{"compound": "tetragonal BaB₆O", "space_group": "P4/mmm, tetragonal", "method": "r²SCAN", "magnetic moment [μB per atom]": 0.00}
{"compound": "monoclinic Mg₃WO₆", "space_group": "P2₁/c, monoclinic", "method": "r2SCANh", "magnetic moment [μB per atom]": 0.00}